r²SCAN+D3(BJ) predicts that trigonal HfMoO8W [P3m1] (remark: doubtful) has a harmonic mean of the directional hole effective masses of 3.465 m_e. MACE-MPA-0 (machine-learned potential) gives a neutral Te vacancy (VTe) in cubic RuSeTe [P2_13] (24-atom cell, from the pure elements) a ΔEf of 3.57 eV. HSE06 predicts that tetragonal BiCoO6Sb [P4_2nm] has a size of the largest magnetic moment inside any cobalt atomic sphere of 2.63 Bohr magnetons. PET-OMat-S (machine-learned potential) predicts that tetragonal Ag4Cu2Ga [I4/mmm] (remark: without LO-TO splitting) has a top zone-centre optical mode of 201 1/cm. HSE06+D3 gives Ge2H6O2Se [Cmcm] (on the lattice of Ge2H6O2S) a calculated direct gap Eg,dir of 3.876 eV and a harmonic mean of the directional hole effective masses of 1.359 m_e. r²SCAN+rVV10 predicts that a cubic PdCu3(100)/orthorhombic BiGaO3(001) stack has a minimum interfacial distance of 1.98 Å and an interface dipole potential step ΔV of 0.35 eV. vdW-DF3-opt2 gives monoclinic Ge7S8Tl2 [P2_1/c] a mass per unit volume of 5.11 g/cm³ and a formation energy with respect to competing phases of 34 meV per atom. r²SCAN+rVV10 predicts that amorphous zinc gallium silicon oxide (Ga/(Zn+Ga+Si) = 0.38, Si/(Zn+Ga+Si) = 0.1) (remark: a learned potential made the glass) has a dens. of 5.06 g/cm³.